compound  space group  system  theory  remark  result
Fe4HfMg  F-43m, #216  -  DFT-r2SCAN  -  shortest Fe–Fe distance 2.45 angstrom; NN Hf–Fe separation 2.90 angstrom; NN Mg–Fe separation 2.90 angstrom
Rh14Sr5B10 (1 1 5) surface  Fmmm, #69  Sr termination above 3 B  DFT-r2SCAN  -  surface energy γ 1.6 J/m2
Ta in contact with AlSb (001)  -  -  r2SCAN with HSE06 band edges  this method failed a lab check: a barrier's change between two contacts on one III–V crystal; this method failed a lab check: a barrier's change between two nitrides or other such compounds on Si or Ge  Schottky barrier Φ_n 0.971 eV; Schottky barrier Φ_p 0.600 eV
TiAsO4  Cm, #8  -  r2SCAN+U  -  Ti 3d orbital occupancy per atom 1.9; normalized first moment of the occupied Ti 3d projected density of states about the VBM -3.21 eV; As 4s orbital occupancy per atom 0.9; normalized first moment of the occupied As 4s projected density of states about the VBM -7.16 eV; As 4p orbital occupancy per atom 1.4; normalized first moment of the occupied As 4p projected density of states about the VBM -4.07 eV
orthorhombic silicon diarsenide  -  -  r2SCAN+rVV10  -  electron effective mass along c 0.13 m_e; electron effective mass along b 0.74 m_e; m_e*[100] 1.0 m_e
Nb3V3B4  Amm2  -  DFT-r2SCAN  -  interband part of Im ε(ω) at a photon energy of 3 eV 18; interband part of Im ε(ω) at a photon energy of 5 eV 13
Mg3Hg3Se5Te  P3m1, #156  -  CAM-B3LYP  -  computed E_g^dir 3.177 eV
Rh7Ga  Fm-3m  on the lattice of Co7Ga  DFT-PBEsol  -  lowest zone-center optical phonon frequency (negative if imaginary) 166.7 1/cm
zinc diarsenide  P21/c, #14  -  DFT-r2SCAN  -  cohesive energy (E_c) 2.63 eV/atom
TlK3Cs2Cl6  C2/m, #12  -  r2SCAN+rVV10  -  formation energy from the elements -2.1 eV/atom
magnesium carbodiimide  P63/mmc, #194  -  HSE06+BSE  -  binding energy E_bind of the lowest momentum-direct exciton 1.226 eV; index of refraction at 589 nm (excitons included) 1.897
CaTe2  Pa-3  As on Te's site  r2SCAN+rVV10 with HSE06 band edges  -  ZPL (e⁻ capture at q = 0) 1.57 eV; structural relaxation energy after a defect of charge 0 captures an electron 0.59 eV; mean phonon energy E_ph for capture of an electron by the 0 charge state 13 meV; lower bound on the Huang–Rhys factor S for electron capture in charge state 0 45.2; classical ΔE_b for nonradiative electron capture at charge 0 0.41 eV; vertical emission energy for radiative electron capture by the 0 state 0.98 eV